| crystal | space group | method | result |
|---|---|---|---|
| HfNb3S8 | C2/m | rVV10 | volume of the conventional unit cell 493.1 Å³; number of atoms in the cell 24; volume per atom 20.55 Å³ |
| CoBr2Cl | Cmcm | rev-vdW-DF2 | volume of the conventional unit cell 382.3 Å³; number of formula units Z 4 |
| orthorhombic HfOTi₂ | #65 | HSE06 | volume of the conventional unit cell (8 atoms) 115.5 Å³; volume per atom 14.44 Å³ |
| monoclinic ordered Sn₀.₇₅Ge₀.₂₅Se | #6 | optB88-vdW | volume of the conventional unit cell 224.0 Å³; number of atoms in the cell 8; volume per atom 27.99 Å³ |
| HfGeO4 | Pmmm | mBEEF | volume of the conventional unit cell 132.1 Å³; number of atoms in the cell 12; volume per atom 11.01 Å³ |
| orthorhombic Cu₅Ir₅NaY | #35 | PET-MAD-S 1.6 (machine-learned potential) | volume of the conventional unit cell 374.7 Å³; number of formula units Z 2 |
| hexagonal ClFTi | #194 | LDA | volume of the conventional unit cell 109.5 Å³; number of atoms in the cell 6; volume per atom 18.25 Å³ |
| monoclinic O₆Sn₂V | #14 | r2SCAN+U+rVV10 | volume of the conventional unit cell (Z = 4) 404.6 Å³; volume per atom 11.24 Å³ |
| monoclinic LaRuSi₂ | #11 | r2SCAN | volume of the conventional unit cell (Z = 2) 153.0 Å³; volume per atom 19.12 Å³ |
| hexagonal N₆Nb₃V₂ | #193 | r2SCAN | volume of the conventional unit cell (22 atoms) 226.2 Å³ |
| trigonal AgAu₂Sn₂ | #156 | r2SCAN | volume of the conventional unit cell (Z = 1) 111.7 Å³ |
| trigonal AlGeW | #153 | r2SCAN+rVV10 | volume of the conventional unit cell 133.2 Å³; number of formula units Z 3 |
| BeZnSn2As4 | I-4 | r2SCAN+rVV10 | volume of the conventional unit cell 374.9 Å³; number of atoms in the cell 16 |
| rhombohedral Au₂PdSn₃ | #167 | PBE | volume of the conventional unit cell (hexagonal axes, Z = 6) 818.4 Å³; volume per atom 22.73 Å³ |
| tetragonal CuSnTh | #109 | PBE | volume of the conventional unit cell (12 atoms) 289.0 Å³ |
| monoclinic ordered Na₀.₅Li₀.₅NbTe₂ | #12 | PET-MAD-S 1.6 (machine-learned potential) | volume of the conventional unit cell 387.4 Å³; number of atoms in the cell 16 |
| tetragonal Gd₂Ni₂O₅ | #123 | r2SCAN+U | volume of the conventional unit cell 103.9 Å³; number of atoms in the cell 9; volume per atom 11.54 Å³ |
| CaMg5ZnCu | Imm2 | HSE06 | volume of the conventional unit cell 361.1 Å³; number of atoms in the cell 16; volume per atom 22.57 Å³ |
| In3Ga2AlAs6 | P3m1 | GFN1-xTB (tight binding) | volume of the conventional unit cell 299.1 Å³; number of formula units Z 1 |
| orthorhombic BeS₂Zn | #33 | r2SCAN | volume of the conventional unit cell (16 atoms) 269.1 Å³; volume per atom 16.82 Å³ |
| hexagonal HfMoN₂ | #187 | PET-OMAD-S (machine-learned potential) | volume of the conventional unit cell (Z = 1) 42.10 Å³ |
| Sr2RuSnO6 | I4/m | RPBE | volume of the conventional unit cell (Z = 2) 272.0 Å³ |
| rhombohedral BiMg₂O₆Y | #146 | r2SCAN | volume of the conventional unit cell (hexagonal axes) 365.7 Å³; number of atoms in the cell 30; volume per atom 12.19 Å³ |
| orthorhombic HILi₂O | #62 | PBEsol | volume of the conventional unit cell (20 atoms) 374.4 Å³ |
| hexagonal CHfMn | #189 | PBEsol | volume of the conventional unit cell (9 atoms) 98.81 Å³ |
| PbZn4Se5 | Imm2 | PET-OMat-S+D3(BJ) (machine-learned potential) | volume of the conventional unit cell (20 atoms) 504.9 Å³; volume per atom 25.25 Å³ |
| ZrO2 | P42/nmc | PBE | volume of the conventional unit cell (Z = 2) 68.66 Å³; volume per atom 11.44 Å³ |
| cubic antiperovskite OPbSr₃ | - | TM | volume of the conventional unit cell 137.2 Å³; number of atoms in the cell 5 |
| tetragonal LuNi₄P₂ | #136 | r2SCAN | volume of the conventional unit cell (Z = 2) 173.3 Å³ |
| cubic Cl₃La₃Ni | #221 | r2SCAN+rVV10 | volume of the conventional unit cell (Z = 1) 199.5 Å³; volume per atom 28.50 Å³ |
| double perovskite Gd₂O₆TiZn | - | PBE | volume of the conventional unit cell 239.0 Å³; number of atoms in the cell 20; volume per atom 11.95 Å³ |
| orthorhombic Pt₄Si₄Ti₂Zr | #44 | PET-OMat-S (machine-learned potential) | volume of the conventional unit cell 348.4 Å³; number of formula units Z 2 |